DFT (r2SCAN) predicts that Ga2SiTe [No. 122] (uniaxial ε_[001] = +2%, ε⊥ = 0) has a mean distance to the nearest neighbour of 2.502 Å, a shortest distance from Ga to its first shell of neighbours of 2.416 Å and a longest distance from Ga to its first shell of neighbours of 2.416 Å.

r2SCAN+rVV10 gives La5P4S [Immm] a bulk modulus of 80 GPa.

r2SCAN+rVV10 and r2SCAN gives Sr2ScGaSe5 [Cmc21] an elastic constant (C11) of 109 GPa, an elastic constant (C12) of 25.0 GPa, an elastic constant (C13) of 31.5 GPa, an elastic constant (C22) of 67.8 GPa, an elastic constant (C23) of 35.8 GPa and an elastic constant (C33) of 69.7 GPa.

r2SCAN with HSE06 band edges gives Al in an interstitial position in rutile (titanium(IV) oxide) (remark: further charges may be stable) a transition level above valence band (+3/+2) of 3.21 eV and a transition level below conduction band (+3/+2) of 0.17 eV.

DFT (r2SCAN) gives LaNi9Ge4 [No. 140] a mean Bader basin volume (La) of 20.2 Å³, a mean Bader basin volume (Ni) of 11.8 Å³ and a mean Bader basin volume (Ge) of 14.1 Å³.

r2SCAN+rVV10 predicts that Rb6AuI3Br2 [No. 12] has a formation energy of -1.53 eV/atom.

DFT (r2SCAN) predicts that La8ZnAl2 [No. 71] has a width of hyperbolic range of 0.00 eV and a mean interband ε2 from 800 to 2500 nm of 56.

DFT (r2SCAN) predicts that Pd2AuSn4 [No. 12] has a formation energy of -0.28 eV/atom.

r2SCAN+rVV10 predicts that Sn5Sb4As [I4/mmm] has a field gradient Vzz (As) of 2.95 ×10²¹ V/m², a field gradient's asymmetry (As) of 0.00, a quadrupole coupling size (As) of 22.2 MHz and a highest NQR line (As) of 11.1 MHz.

DFT (r2SCAN) predicts that YSc5Rh6 [No. 65] has a states at the Fermi level per eV per atom of its element (Y 4d) of 0.22, a states at the Fermi level per eV per atom of its element (Sc 3d) of 0.22 and a states at the Fermi level per eV per atom of its element (Rh 4d) of 0.25.

r2SCAN + SOC predicts that Zn2SnGeP4 [No. 82] has a undoped conductivity over relaxation time (a, 900 K) of 0.0023 ×10¹⁸ per Ω m s and a undoped conductivity over relaxation time (c, 900 K) of 0.0022 ×10¹⁸ per Ω m s.

r2SCAN+rVV10 predicts that Ag2MgSnTe4 [No. 82] has a field gradient Vzz (Mg) of -0.07 ×10²¹ V/m², a field gradient's asymmetry (Mg) of 0.00, a quadrupole coupling size (Mg) of 0.338 MHz, a highest NQR line (Mg) of 0.101 MHz, a field gradient Vzz (Sn) of -0.27 ×10²¹ V/m² and a field gradient's asymmetry (Sn) of 0.00.

r2SCAN+rVV10 predicts that CoBi [No. 194] (in the unit cell of CoSb) has a density of states within about 0.2 eV of the Fermi level of 0.592 states/eV per atom, a mean Fermi velocity of 5.581 10⁵ m/s and a largest spin moment on one atom of 0.001 μB.

DFT (r2SCAN) predicts that InNb3O6 [P-421m] has a magnetic moment of 0.00 μB/atom.

optPBE-vdW predicts that TaRh2Al3 [P4/mmm] has a volume of 14.7 Å³/atom.

hybrid DFT (HSE06) gives the (100) C7H9BrCuN surface [No. 15] (Cu termination above H, from the bulk band edges) a surface ionization energy of 5.22 eV.

MS1 predicts that Cs3RbKNaAs2 [No. 156] (remark: doubtful) has a hole mass (harmonic mean over directions) of 2.610 m_e.

DFT-LDA predicts that Cd2Zn2Se3Te [No. 160] has a lowest optical phonon at the zone centre (negative if imaginary) of 28.79 cm⁻¹.

vdW-DF-cx predicts that chalcopyrite CuAlS2 [I-42d] has a lattice constant a of 5.283 Å and a lattice constant c of 10.483 Å. Experimentally, it has a = 5.323, c = 10.44 Å (chalcopyrite, 298 K).

r2SCAN+rVV10 predicts that La3Sn [Pm-3m] has a shear modulus of 26 GPa and a Young's modulus of 65 GPa.

r2SCAN+rVV10 predicts that C4H10ClNO3 [No. 4] has an elastic constant (C44) of 4.0 GPa, an elastic constant (C55) of 2.1 GPa, an elastic constant (C66) of 7.9 GPa, an elastic constant (C15) of 1.9 GPa, an elastic constant (C25) of 1.0 GPa and an elastic constant (C35) of 2.5 GPa.

DFT (r2SCAN) gives the (110) Ge4C surface [No. 12] (slab thickness = 7.2 Å) a surface energy of 1.07 J/m2.

DFT-LDA predicts that CaSn2Te3 [No. 164] ((0001)-plane biaxial strain: -1%) has a volume of 30.5 Å³/atom.

DFT (r2SCAN) predicts that a random alloy of Ba0.369Sr0.631O [Fm-3m] has a volume of 18.7 Å³/atom.